CsRbAg6Te4 [C2/m] was studied in DFT-HSE06, where its unit cell volume (24 atoms) equals 956.2 Å³ and its volume per atom equals 39.84 Å³.
Within DFT-r2SCAN, 2H-zinc sulphide is found to have a conventional cell volume (4 atoms) of 77.90 Å³.
Within PET-OMAD-S (machine-learned potential), hexagonal Zr4AlIn [P-6m2] is found to have a unit-cell volume of 124.9 Å³ and a number of atoms in the cell of 6.
Within r2SCANh, demicheleite-(I) (bismuth sulfoiodide) is found to have a conventional cell volume (12 atoms) of 391.6 Å³.
tetragonal In2AlNAs2 [I-4m2] was studied in PET-OMAD-S (machine-learned potential), where its cell volume V equals 260.3 Å³ and its number of formula units Z equals 2.
orthorhombic ZnCd3Se4 [Amm2] was studied in SevenNet-0 (machine-learned potential), where its unit cell volume equals 473.9 Å³ and its number of formula units Z equals 2.
cubic LiCu3 [Pm-3m] was studied in DFT-PBEsol, where its unit cell volume (4 atoms) equals 45.50 Å³.
Within DFT-PBEsol, rhombohedral Sr2SeSO2 [R3m] is found to have a cell volume V (hexagonal axes, Z = 3) of 382.6 Å³.
Within DFT-PBEsol, orthorhombic NbPtPd4 [Cmmm] is found to have a unit-cell volume (Z = 2) of 179.5 Å³.
Within DFT-PBEsol, orthorhombic Au3PdCu4Sn4 [Amm2] is found to have a cell volume V of 416.4 Å³ and a number of formula units Z of 2.
Within DFT-PBE, hexagonal AuAgSn2 [P-6m2] is found to have a unit cell volume of 191.0 Å³, a number of atoms in the cell of 8 and a volume per atom of 23.88 Å³.
trigonal PdNi2Cu2In [P3m1] was studied in DFT-PBEsol, where its volume of the conventional unit cell (Z = 1) equals 77.68 Å³.
Ga2Al4O9 [P-3c1] was studied in DFT-r2SCAN, where its cell volume V equals 266.1 Å³ and its number of formula units Z equals 2.
orthorhombic Y3ScSb4 [Cmmm] was studied in r2SCAN+rVV10, where its unit-cell volume equals 455.5 Å³, its number of formula units Z equals 2 and its volume per atom equals 28.47 Å³.
orthorhombic Ir4MgCd2Si [Amm2] was studied in DFT-r2SCAN, where its unit cell volume equals 482.2 Å³ and its number of formula units Z equals 4.
Within PET-OMat-S (machine-learned potential), hexagonal Ta3Te4 [P63/m] is found to have a volume of the conventional unit cell (Z = 2) of 369.2 Å³.
Within r2SCAN+rVV10, tetragonal Zr4Si3Sb5 [P-4m2] is found to have a volume of the conventional unit cell of 253.1 Å³, a number of atoms in the cell of 12 and a volume per atom of 21.09 Å³.
rhombohedral Ga5P3As2 [R3m] was studied in PET-MAD-S 1.6 (machine-learned potential), where its unit cell volume (hexagonal axes) equals 636.9 Å³ and its number of formula units Z equals 3.
Within SevenNet-0+D3(BJ) (machine-learned potential), orthorhombic SiGeO4 [C2221] is found to have a unit-cell volume of 338.8 Å³ and a number of atoms in the cell of 24.
monoclinic La5Mo2O12 [C2] was studied in r2SCAN+U, where its cell volume V (38 atoms) equals 590.1 Å³.
Within MACE-MPA-0 (machine-learned potential), tetragonal Al5P2As3 [I-4m2] is found to have a cell volume V of 445.2 Å³ and a number of atoms in the cell of 20.
Within DFT-r2SCAN, orthorhombic vanadium disilicide [Cmcm] is found to have a conventional cell volume (Z = 4) of 154.6 Å³.
Within sX-LDA, ZrSi3C4 [Amm2] is found to have a cell volume V (16 atoms) of 184.9 Å³.
Within r2SCAN+rVV10, orthorhombic Mg2CdHg2Te5 [C2221] is found to have a unit-cell volume of 1366 Å³ and a number of atoms in the cell of 40.
Cd3STe2 [I4/mmm] was studied in MACE-MPA-0 (machine-learned potential), where its conventional cell volume (12 atoms) equals 324.0 Å³.
cubic Rb3OBr [Pm-3m] was studied in r2SCAN+rVV10, where its unit-cell volume equals 159.8 Å³, its number of formula units Z equals 1 and its volume per atom equals 31.95 Å³.
monoclinic Ba2Au2Ag2SnGe3 [C2] was studied in PET-OMat-S (machine-learned potential), where its cell volume equals 491.4 Å³ and its number of atoms in the cell equals 20.
Within DFT-PBEsol, delafossite AgInO2 [R-3m] is found to have a unit cell volume (hexagonal axes, 12 atoms) of 175.6 Å³ and a volume per atom of 14.63 Å³.
orthorhombic Na2Ga2GeS6 [Fdd2] was studied in BEEF-vdW, where its volume of the conventional unit cell (88 atoms) equals 2174 Å³.
Within HSEsol, orthorhombic CaAlO(BO3) [Ccc2] is found to have a conventional cell volume of 710.1 Å³ and a number of atoms in the cell of 56.
Within DFT-r2SCAN, YAm4O9 [Imm2] is found to have a conventional cell volume (Z = 2) of 394.5 Å³.
trigonal W4V2CN [P-3m1] was studied in DFT-r2SCAN, where its unit cell volume equals 103.7 Å³ and its number of formula units Z equals 1.